Simulation summary

| Formula | Space group | System | Method | Remark | Result |
|---|---|---|---|---|---|
| SnGe4C | Cm | In substituting for Ge (next to 1 C), 6.25% In | HSE06 hybrid DFT | - | density of states N(E) averaged over approximately EF ± 0.4 eV 0.092 states/eV per atom |
| trigonal Sn3Si5C6Ge2 | P3m1 | ε_biax = -0.8% in the (0001) plane | vdW-DF-cx | - | density of states N(E) averaged over approximately EF ± 0.4 eV 0.152 states/eV per atom |
| Pd5CdP | P4/mmm | - | rev-vdW-DF2 | - | density of states N(E) averaged over approximately EF ± 0.4 eV 0.429 states/eV per atom |
| rhombohedral Ir2V3Nb3 | R32 | - | DFT-LDA | - | density of states N(E) averaged over approximately EF ± 0.4 eV 0.849 states/eV per atom; mixing enthalpy with respect to Pm-3n Nb3Ir and Pm-3n V3Ir 40.84 meV atom⁻¹ |
| orthorhombic Mn7CoB4 | Amm2 | - | DFT (PBEsol) | doubtful | density of states N(E) averaged over approximately EF ± 0.4 eV 1.007 states/eV per atom; spin polarization P close to the Fermi level 17.61 %; largest atomic spin magnetic moment 1.009 Bohr magnetons |
| orthorhombic Mo2CaO5 | Pmmn | - | BEEF-vdW | - | density of states N(E) averaged over approximately EF ± 0.4 eV 0.434 states/eV per atom |
| monoclinic Ir2Fe | P21/m | neutral iron vacancy, 24 atoms/cell | r2SCAN meta-GGA | - | density of states N(E) averaged over approximately EF ± 0.4 eV 0.847 states/eV per atom; spin polarization P close to the Fermi level 0.99 %; total spin magnetic moment of the cell 2.673 Bohr magnetons; largest atomic spin magnetic moment 3.049 Bohr magnetons |
| K4NiO4 | C2/m | spins ferromagnetic | DFT (PBEsol) | - | density of states N(E) averaged over approximately EF ± 0.4 eV 0.640 states/eV per atom; spin polarization P close to the Fermi level -86.21 %; largest atomic spin magnetic moment 0.882 Bohr magnetons |